DFT results

B2 MoW by optB86b-vdW → unit cell volume 31.52 Å³, number of formula units Z 1
NaGe<sub>3</sub>P<sub>3</sub> (space group No. 26) by BEEF-vdW → unit cell volume 328.9 Å³, number of atoms in the cell 14
YCu2ScTe4 (space group P2/m) by r²SCAN+rVV10 → unit cell volume (8 atoms) 214.3 Å³
AuCo<sub>3</sub>Ca<sub>2</sub> (space group No. 166) by HSEsol → conventional cell volume (hexagonal axes, 18 atoms) 317.3 Å³
SnNi<sub>2</sub> (space group No. 227) by SevenNet-0 (machine-learned potential) → unit-cell volume 337.5 Å³, number of atoms in the cell 24
Ti<sub>2</sub>SbTe (space group No. 187) by r²SCAN+rVV10 → cell volume V (4 atoms) 88.16 Å³
Pb<sub>6</sub>SeTe<sub>5</sub> (space group No. 164) by DFT-r2SCAN → unit cell volume (12 atoms) 407.6 Å³
Be<sub>5</sub>La<sub>4</sub>B<sub>11</sub>O<sub>27</sub>F (space group No. 1) by r²SCAN+rVV10 → unit cell volume 408.0 Å³, number of formula units Z 1
AgSb (space group No. 11) by DFT-PBEsol → unit-cell volume (4 atoms) 86.16 Å³, volume per atom 21.54 Å³
Ir<sub>2</sub>RhMnSi<sub>2</sub> (space group No. 31) by DFT-r2SCAN → volume of the unit cell 166.6 Å³, number of atoms in the cell 12
Ni3Cu2Be4Bi (space group P4/nmm) by DFT-r2SCAN → cell volume (20 atoms) 239.0 Å³
SnHf<sub>2</sub>N (space group No. 166) by PET-MAD-S 1.6 (machine-learned potential) → cell volume V (hexagonal axes) 202.4 Å³, number of formula units Z 3
Bi<sub>4</sub>Rh<sub>4</sub>Se<sub>3</sub>S (space group No. 146) by PET-OMAD-S (machine-learned potential) → unit cell volume (hexagonal axes) 728.0 Å³, number of atoms in the cell 36
Mo<sub>2</sub>W<sub>2</sub>P<sub>5</sub>As<sub>3</sub> (space group No. 8) by DFT-PBEsol → unit cell volume (24 atoms) 367.2 Å³
CrV<sub>3</sub> (space group No. 123) by WC → unit cell volume 49.83 Å³, number of atoms in the cell 4
Cu<sub>2</sub>GdO<sub>4</sub> (space group No. 15) by DFT-r2SCAN → unit-cell volume 311.4 Å³, number of formula units Z 4, volume per atom 11.12 Å³
CoNb<sub>3</sub> (space group No. 123) by DFT-PBEsol → unit cell volume (Z = 1) 62.52 Å³, volume per atom 15.63 Å³
Sn<sub>2</sub>LaNaO<sub>6</sub> (space group No. 123) by MACE-MPA-0 (machine-learned potential) → unit cell volume (10 atoms) 135.9 Å³
Rh<sub>2</sub>MnHf (space group No. 123) by DFT-r2SCAN → unit cell volume (4 atoms) 62.28 Å³
CaAl2S4 (space group I422) by DFT-PBEsol → cell volume V 296.5 Å³, number of formula units Z 2
rhombohedral NiS by PBE+U → cell volume V (hexagonal axes) 321.5 Å³, number of atoms in the cell 18
C<sub>14</sub>H<sub>9</sub>CuNO<sub>5</sub> (space group No. 4) by r²SCAN+rVV10 → conventional cell volume (60 atoms) 565.2 Å³
Li<sub>2</sub>FrP (space group No. 59) by PET-MAD-S 1.6 (machine-learned potential) → volume of the unit cell 205.5 Å³, number of atoms in the cell 8, volume per atom 25.68 Å³
Ga<sub>5</sub>Ni<sub>7</sub>Nb<sub>2</sub> (space group No. 164) by DFT-r2SCAN → cell volume V 178.6 Å³, number of formula units Z 1